We ran PET-OMAD-S (machine-learned potential) on TiMo2 (Cmmm) and found that its lowest optical phonon at the zone centre (negative if imaginary) is 136.3 cm⁻¹.
We ran HSE06 on the magnesium zirconium nitride MgZr3N (Pm-3m) and found that its lowest optical phonon at the zone centre (negative if imaginary) is 161.6 cm⁻¹.
When the cesium gold lead fluoride Cs2AuPbF6 (Fm-3m) is calculated with PBEsol, the lowest optical phonon at the zone centre (negative if imaginary) is 34.72 cm⁻¹.
When double perovskite strontium aluminum tantalate (-2.4% [001] uniaxial strain) is calculated with LDA, the lowest optical phonon at the zone centre (negative if imaginary) is -89.31 cm⁻¹.
When ordered Mg0.6Zn0.4Se (I-4m2) is calculated with SevenNet-l3i5 (machine-learned potential), the lowest optical phonon at the zone centre (negative if imaginary) is 42.79 cm⁻¹.
When Ga2Al2N3P (P3m1) (-0.8% biaxial strain in the (0001) plane) is calculated with HSE06, the lowest optical phonon at the zone centre (negative if imaginary) is 75.70 cm⁻¹.
When Be3CdS2Te2 (Pm) is calculated with HSE06, the lowest optical phonon at the zone centre (negative if imaginary) is 60.05 cm⁻¹.
We ran r²SCAN on Cs2GeCl5Br (I4mm) (uniaxial strain ∥ [110]: +1.6%, transverse dimensions constant) and found that its lowest optical phonon at the zone centre (negative if imaginary) is 45.80 cm⁻¹.
We ran r²SCAN+D3(BJ) on ordered Hf0.25Zr0.25Ti0.5S2 (P3m1) (uniaxial strain ∥ [11-20]: -3%, transverse dimensions constant) and found that its lowest optical phonon at the zone centre (negative if imaginary) is 21.67 cm⁻¹.
When the Li-Pd-Sn compound LiPd2Sn (Fm-3m) is calculated with PET-MAD-S 1.6 (machine-learned potential), the lowest optical phonon at the zone centre (negative if imaginary) is 114.0 cm⁻¹.
We ran PET-MAD-S 1.6 (machine-learned potential) on In6As5Sb (P3m1) and found that its lowest optical phonon at the zone centre (negative if imaginary) is 26.59 cm⁻¹, its mean lattice thermal conductivity at 300 K is 11.88 W/(m K), its lattice thermal conductivity across the c axis at 300 K is 12.85 W/(m K), its lattice thermal conductivity along the c axis at 300 K is 9.929 W/(m K) and its mean lattice thermal conductivity at 300 K with a single isotope of each element is 11.90 W/(m K).
We ran HSE12s on the strontium iridium germanide SrIrGe2 (R-3m) (biaxial ε_∥ = +1.5%, (0001) plane) and found that its lowest optical phonon at the zone centre (negative if imaginary) is 33.08 cm⁻¹.
When the lanthanum rhodium arsenide LaRhAs (I41md) (biaxial ε_∥ = -0.75%, (001) plane) is calculated with r²SCAN, the lowest optical phonon at the zone centre (negative if imaginary) is 66.34 cm⁻¹.
We ran r²SCAN+D3(BJ) on Ca3Sb2S4Te2 (R-3m) ((0001) biaxial strain, ε_∥ = +1.5%, ε_⊥ = 0) and found that its lowest optical phonon at the zone centre (negative if imaginary) is 23.10 cm⁻¹.
When the Ti-Zn compound Ti4Zn (I4/mmm) ((100) biaxial strain, ε_∥ = +2.4%, ε_⊥ = 0) is calculated with r²SCAN, the lowest optical phonon at the zone centre (negative if imaginary) is 115.7 cm⁻¹.
We ran HSE06 on ScGaAl2N4 (Cmmm) (-1.5% uniaxial strain along [100]) and found that its lowest optical phonon at the zone centre (negative if imaginary) is 197.7 cm⁻¹.